Computed values

With r2SCAN, we obtain for Sc9In2Al in P4/mmm, #123 a maximum ρλ over the transport axes of 29.9 ×10⁻¹⁶ Ω m² and a spin polarization of the current of 28 %.
With r2SCAN, we obtain for a random alloy of Y0.25Sc0.75B2 in P6/mmm a volume per atom of 10.6 Å³/atom.
Calculations on SrAgIn2Sn in I4mm, #107 with r2SCAN yield an electronic DOS in a window of about ±0.4 eV centered on the Fermi energy of 0.231 states/eV per atom.
Calculations on the Vac_In defect in CuZn3InS5 in P1, #1 (Wyckoff position 1a (0.5, 0.06, 0.8)) with HSE06 (remark: further charges may be stable) yield a (+/-) CTL above the VBM of 0.60 eV, a (+/-) CTL below the CBM of 1.58 eV, a (-/2-) CTL above the VBM of 0.99 eV, a (-/2-) CTL below the CBM of 1.18 eV, a (2-/3-) CTL above the VBM of 1.44 eV and a (2-/3-) CTL below the CBM of 0.74 eV.